formula & space group & theory & remark & result \\
\hline
a-Al–Hf–Mg–Si–O–N (25.1 at.% Al, 8 at.% Hf, 4.4 at.% Mg, 2.4 at.% Si, 55.4 at.% O and 4.8 at.% N) & - & r2SCAN+rVV10 & a learned potential made the glass & density 4.786 g/cm³; Young's modulus 152.415 GPa; mean coordination of the cations 4.866; mean bond length 1.910 Å; formation energy -3.128 eV/atom \\
TaFeP & Pnma, #62 & HSE06 + spin-orbit coupling & - & undoped conductivity over relaxation time (a, 300 K) 59 ×10¹⁸ per Ω m s; undoped conductivity over relaxation time (a, 600 K) 59 ×10¹⁸ per Ω m s; undoped conductivity over relaxation time (a, 900 K) 59 ×10¹⁸ per Ω m s; undoped conductivity over relaxation time (b, 300 K) 130 ×10¹⁸ per Ω m s; undoped conductivity over relaxation time (b, 600 K) 130 ×10¹⁸ per Ω m s; undoped conductivity over relaxation time (b, 900 K) 130 ×10¹⁸ per Ω m s \\